Computed values

When LiSr2CuO4 (P4/mmm, No. 123) (on the lattice of LiSr2AgO4) is calculated with r2SCAN+D4 (remark: without LO-TO splitting), the top optical phonon is 549 cm-1.
When Ce2NiIr (P21/m, No. 11) is calculated with r2SCAN meta-GGA, the magnetisation is 0.11 T and the spin polarisation at Fermi level is 43 %.